Calculated properties

| compound | symmetry | system | functional | remark | result |
|---|---|---|---|---|---|
| Cs2SnI4Br2 | C2/m, no. 12 | - | r2SCAN+rVV10 | - | electron effective mass m* 0.30 mₑ |
| Y2NBi | P4/nmm, no. 129 | +2% biaxial (110) strain at constant perpendicular cell length | PET-OMAD-S (machine-learned potential) | - | frequency of the lowest Γ-point optical mode (negative values denote imaginary frequencies) 47.57 cm^-1 |
| SrIn6Sn4 | P-6m2 | - | r²SCAN | - | average atomic basin volume of strontium from Bader analysis 23.0 Å^3; average atomic basin volume of indium from Bader analysis 27.9 Å^3; average atomic basin volume of tin from Bader analysis 32.5 Å^3 |
| Ca4Al2Si2O11 | C2 | - | r²SCAN | - | elastic modulus c46 -21.5 GPa |
| Ti4Ta2Si3C3 | C2/c, no. 15 | - | r²SCAN | - | main component V_zz of the EFG tensor at Ta 5.89 ×10²¹ V/m²; (V_xx − V_yy)/V_zz at the Ta site 0.29; unsigned quadrupole coupling constant (QCC) of Ta 451 MHz; Ta NQR frequency ν_NQR (highest line) 95.9 MHz |
| Ba2HfO4 | I4/mmm, no. 139 | - | r2SCAN0 | without LO-TO splitting | highest phonon wavenumber at q = 0 (without LO–TO splitting) 563 cm^-1 |
| BaCaZn2 | Amm2 | - | r²SCAN | - | colour parameter L* 80; redness (a*) -4; yellowness (b*) 12; chroma (C*_ab) 12 |
| Ni2RhGa3 | P4/mmm, no. 123 | - | r²SCAN | - | average atomic basin volume of nickel from Bader analysis 12.1 Å^3; average atomic basin volume of rhodium from Bader analysis 16.1 Å^3; average atomic basin volume of gallium from Bader analysis 11.5 Å^3 |
| Rb5GdO4 | Pmmn | - | r2SCAN+rVV10 | - | Rb 4p orbital occupancy per atom 6.0; centre of gravity of the occupied Rb 4p states with respect to the top of the valence band -10.63 eV; Gd 5d orbital occupancy per atom 1.5; centre of gravity of the occupied Gd 5d states with respect to the top of the valence band -1.09 eV; Gd 4f orbital occupancy per atom 7.1; centre of gravity of the occupied Gd 4f states with respect to the top of the valence band -1.84 eV |
| YInGe2O7 | C2, no. 5 | - | MACE-MPA-0 (machine-learned potential) | - | bulk modulus 120 GPa |
| KZn(BH4)Cl2 | P21/m, no. 11 | - | r²SCAN | has imaginary modes | electronic part of the relative permittivity (ε_el) 2.48; optical refractive index 1.57; Δn 0.036; R (below E_g) 0.050; optical polarizability 12.3 Å³ per formula unit; largest ω_LO among the polar modes 2559 cm^-1 |
| MgZnSe2 | Pmn21, no. 31 | Sb(Se) | r2SCAN+rVV10, against HSE06's band edges | - | donor level below the CBM 2.27 eV; E_A − E_V 1.36 eV; depth of the defect's deepest level from the nearer band edge 1.36 eV |